Computed values

Calculations on AlTaO4 [P2/c] with DFT (r2SCAN) yield an ε<sub>∞</sub> of 4.25, a lowest optical phonon frequency at Γ of 122 1/cm and a top of the phonon spectrum at Γ with the LO–TO correction applied of 868 1/cm.